BiNiO(AsO4) in P-1 / r2SCAN+U / constant-volume heat capacity (Cv, 50 K): 28.0 J/(mol K) / constant-volume heat capacity (Cv, 100 K): 68.8 J/(mol K) / constant-volume heat capacity (Cv, 200 K): 122.4 J/(mol K) / constant-volume heat capacity (Cv, 298 K): 151.2 J/(mol K) / constant-volume heat capacity (Cv, 600 K): 183.2 J/(mol K) / constant-volume heat capacity (Cv, 1000 K): 193.6 J/(mol K)
magnesium manganese selenide Mg5MnSe6 in C2/m / r2SCAN meta-GGA / constant-volume heat capacity (Cv, 50 K): 85 J/(mol K) / constant-volume heat capacity (Cv, 100 K): 197 J/(mol K) / constant-volume heat capacity (Cv, 200 K): 265 J/(mol K) / constant-volume heat capacity (Cv, 298 K): 283 J/(mol K) / constant-volume heat capacity (Cv, 600 K): 295 J/(mol K) / constant-volume heat capacity (Cv, 1000 K): 298 J/(mol K)
intermetallic RhSn in P213 / r2SCAN meta-GGA / constant-volume heat capacity (Cv, 50 K): 17.0 J/(mol K) / constant-volume heat capacity (Cv, 100 K): 35.6 J/(mol K) / constant-volume heat capacity (Cv, 200 K): 45.6 J/(mol K) / constant-volume heat capacity (Cv, 298 K): 47.8 J/(mol K) / constant-volume heat capacity (Cv, 600 K): 49.4 J/(mol K) / constant-volume heat capacity (Cv, 1000 K): 49.8 J/(mol K)
Ba3Si2As4 in C2/c / r2SCAN+rVV10 / constant-volume heat capacity (Cv, 50 K): 89.1 J/(mol K) / constant-volume heat capacity (Cv, 100 K): 152.1 J/(mol K) / constant-volume heat capacity (Cv, 200 K): 196.2 J/(mol K) / constant-volume heat capacity (Cv, 298 K): 209.7 J/(mol K) / constant-volume heat capacity (Cv, 600 K): 220.5 J/(mol K) / constant-volume heat capacity (Cv, 1000 K): 223.2 J/(mol K)
CuMnTeS in R3m / r2SCAN meta-GGA / constant-volume heat capacity (Cv, 50 K): 35.6 J/(mol K) / constant-volume heat capacity (Cv, 100 K): 64.8 J/(mol K) / constant-volume heat capacity (Cv, 200 K): 87.2 J/(mol K) / constant-volume heat capacity (Cv, 298 K): 93.6 J/(mol K) / constant-volume heat capacity (Cv, 600 K): 98.0 J/(mol K) / constant-volume heat capacity (Cv, 1000 K): 99.2 J/(mol K)
strontium calcium copper oxide SrCaCuO3 in C2/m / r2SCAN meta-GGA / constant-volume heat capacity (Cv, 50 K): 17.4 J/(mol K) / constant-volume heat capacity (Cv, 100 K): 57.6 J/(mol K) / constant-volume heat capacity (Cv, 200 K): 106.2 J/(mol K) / constant-volume heat capacity (Cv, 298 K): 126.0 J/(mol K) / constant-volume heat capacity (Cv, 600 K): 142.8 J/(mol K) / constant-volume heat capacity (Cv, 1000 K): 147.0 J/(mol K)
nickel aluminum sulfide NiAlS2 in I212121 / r2SCAN meta-GGA / constant-volume heat capacity (Cv, 50 K): 18.8 J/(mol K) / constant-volume heat capacity (Cv, 100 K): 43.2 J/(mol K) / constant-volume heat capacity (Cv, 200 K): 73.2 J/(mol K) / constant-volume heat capacity (Cv, 298 K): 85.6 J/(mol K) / constant-volume heat capacity (Cv, 600 K): 96.0 J/(mol K) / constant-volume heat capacity (Cv, 1000 K): 98.4 J/(mol K)
Ca2PtGaO6 in P21/c / r2SCAN meta-GGA / constant-volume heat capacity (Cv, 50 K): 23 J/(mol K) / constant-volume heat capacity (Cv, 100 K): 78 J/(mol K) / constant-volume heat capacity (Cv, 200 K): 157 J/(mol K) / constant-volume heat capacity (Cv, 298 K): 196 J/(mol K) / constant-volume heat capacity (Cv, 600 K): 234 J/(mol K) / constant-volume heat capacity (Cv, 1000 K): 243 J/(mol K)
SrSb in P-62m / r2SCAN+rVV10 / constant-volume heat capacity (Cv, 50 K): 26.4 J/(mol K) / constant-volume heat capacity (Cv, 100 K): 41.4 J/(mol K) / constant-volume heat capacity (Cv, 200 K): 47.6 J/(mol K) / constant-volume heat capacity (Cv, 298 K): 48.8 J/(mol K) / constant-volume heat capacity (Cv, 600 K): 49.6 J/(mol K) / constant-volume heat capacity (Cv, 1000 K): 49.8 J/(mol K)
Tb2Ni2Al in Immm / r2SCAN meta-GGA / constant-volume heat capacity (Cv, 50 K): 47.5 J/(mol K) / constant-volume heat capacity (Cv, 100 K): 88.0 J/(mol K) / constant-volume heat capacity (Cv, 200 K): 112.5 J/(mol K) / constant-volume heat capacity (Cv, 298 K): 119.0 J/(mol K) / constant-volume heat capacity (Cv, 600 K): 123.0 J/(mol K) / constant-volume heat capacity (Cv, 1000 K): 124.0 J/(mol K)
lanthanum bismuth indium oxide La2BiInO7 in Imma / r2SCAN meta-GGA / constant-volume heat capacity (Cv, 50 K): 43 J/(mol K) / constant-volume heat capacity (Cv, 100 K): 108 J/(mol K) / constant-volume heat capacity (Cv, 200 K): 189 J/(mol K) / constant-volume heat capacity (Cv, 298 K): 226 J/(mol K) / constant-volume heat capacity (Cv, 600 K): 261 J/(mol K) / constant-volume heat capacity (Cv, 1000 K): 270 J/(mol K)
TbSF in P4/nmm / r2SCAN meta-GGA / constant-volume heat capacity (Cv, 50 K): 13.5 J/(mol K) / constant-volume heat capacity (Cv, 100 K): 36.6 J/(mol K) / constant-volume heat capacity (Cv, 200 K): 60.0 J/(mol K) / constant-volume heat capacity (Cv, 298 K): 67.5 J/(mol K) / constant-volume heat capacity (Cv, 600 K): 72.9 J/(mol K) / constant-volume heat capacity (Cv, 1000 K): 74.1 J/(mol K)